{"formula": "CrNi3Sb4", "sg": "#164", "xc": "DFT (r2SCAN)", "volume of the unit cell (Z = 1) [Å³]": 145.0}
{"formula": "ordered Sc0.6In0.4N", "sg": "#12", "xc": "DFT-PBEsol", "volume of the unit cell [Å³]": 234.1, "number of atoms in the cell": 20}
{"formula": "corundum-type In2O3", "xc": "SevenNet-l3i5 (machine-learned potential)", "volume of the unit cell (hexagonal axes, Z = 6) [Å³]": 398.2}
{"formula": "HfTe2", "sg": "#164", "xc": "r2SCAN+rVV10", "volume of the unit cell (Z = 1) [Å³]": 92.76}
{"formula": "wurtzite CdS", "sg": "P63mc", "xc": "DFT (LDA)", "volume of the unit cell (4 atoms) [Å³]": 96.25, "volume per atom [Å³]": 24.06}
{"formula": "BaSrSn2Se4", "sg": "#10", "xc": "r2SCAN+rVV10", "volume of the unit cell [Å³]": 243.0, "number of formula units Z": 1, "volume per atom [Å³]": 30.38}
{"formula": "C6H6NO6PZn", "sg": "#11", "xc": "r2SCAN+rVV10", "volume of the unit cell (42 atoms) [Å³]": 423.4, "volume per atom [Å³]": 10.08}
{"formula": "CdH12TeO9", "sg": "#146", "xc": "hybrid DFT (HSE06)", "volume of the unit cell (hexagonal axes) [Å³]": 675.1, "number of atoms in the cell": 69}
{"formula": "Hf5NiSb3", "sg": "#193", "xc": "DFT (r2SCAN)", "volume of the unit cell [Å³]": 359.1, "number of atoms in the cell": 18, "volume per atom [Å³]": 19.95}
{"formula": "Mg2Ir5SiB2", "sg": "#127", "xc": "DFT (r2SCAN)", "volume of the unit cell [Å³]": 252.2, "number of atoms in the cell": 20}
{"formula": "PdZrAs2", "sg": "#129", "xc": "DFT-PBEsol", "volume of the unit cell [Å³]": 137.1, "number of formula units Z": 2}
{"formula": "Rh2NiGe", "sg": "#225", "xc": "DFT (r2SCAN)", "volume of the unit cell [Å³]": 208.3, "number of atoms in the cell": 16}
{"formula": "W3NbSi8", "sg": "P2/m", "xc": "PET-OMAD-S (machine-learned potential)", "volume of the unit cell [Å³]": 163.4, "number of formula units Z": 1}
{"formula": "AuCuSb", "sg": "#129", "xc": "PET-OMat-S (machine-learned potential)", "volume of the unit cell [Å³]": 114.7, "number of formula units Z": 2, "volume per atom [Å³]": 19.11}
{"formula": "ordered Rb0.25K0.75I", "sg": "#65", "xc": "DFT-PBEsol", "volume of the unit cell [Å³]": 712.3, "number of atoms in the cell": 16}
{"formula": "MoTaNbC3", "sg": "P-3m1", "xc": "DFT (r2SCAN)", "volume of the unit cell [Å³]": 130.8, "number of atoms in the cell": 12, "volume per atom [Å³]": 10.90}
{"formula": "ScMg2In", "sg": "#63", "xc": "DFT (r2SCAN)", "volume of the unit cell [Å³]": 349.8, "number of atoms in the cell": 16}
{"formula": "ZrTi2Si2Ge", "sg": "#65", "xc": "DFT-PBE", "volume of the unit cell [Å³]": 196.1, "number of formula units Z": 2, "volume per atom [Å³]": 16.34}
{"formula": "ecandrewsite (ZnTiO3)", "xc": "DFT (r2SCAN)", "volume of the unit cell (hexagonal axes, 30 atoms) [Å³]": 310.6}
{"formula": "Sr2SnSiGe", "sg": "#6", "xc": "PET-OMat-S (machine-learned potential)", "volume of the unit cell (Z = 1) [Å³]": 140.6}
{"formula": "Ni2IrZn3", "sg": "P-3m1", "xc": "DFT (r2SCAN)", "volume of the unit cell [Å³]": 148.0, "number of atoms in the cell": 12}
{"formula": "AlSb", "sg": "F-43m", "xc": "DFT (LDA)", "volume of the unit cell (Z = 4) [Å³]": 227.0, "volume per atom [Å³]": 28.38}
{"formula": "Ni6Al5Ga", "sg": "#65", "xc": "MACE-MPA-0 (machine-learned potential)", "volume of the unit cell [Å³]": 289.5, "number of formula units Z": 2}
{"formula": "Sm2Mn3Sb4S12", "sg": "C2/m", "xc": "vdW-DF2", "volume of the unit cell (42 atoms) [Å³]": 1030, "volume per atom [Å³]": 24.52}